Task: estimate the r2SCAN meta-GGA result for orthorhombic Sr4Ca3Sn3N2 (space group Cmmm, #65).
Answer: Sr 4d partial density of states at the Fermi level per eV per Sr atom 0.057, Ca 3d partial density of states at the Fermi level per eV per Ca atom 0.021, Sn 5s partial density of states at the Fermi level per eV per Sn atom 0.016, Sn 5p partial density of states at the Fermi level per eV per Sn atom 0.13 and N 2p partial density of states at the Fermi level per eV per N atom 0.024

Task: estimate the r²SCAN+rVV10 result for La3PTe2 (space group C2/c).
Answer: La 5d partial density of states at the Fermi level per eV per La atom 0.72, La 4f partial density of states at the Fermi level per eV per La atom 0.12, P 3p partial density of states at the Fermi level per eV per P atom 0.061, Te 5s partial density of states at the Fermi level per eV per Te atom 0.003 and Te 5p partial density of states at the Fermi level per eV per Te atom 0.062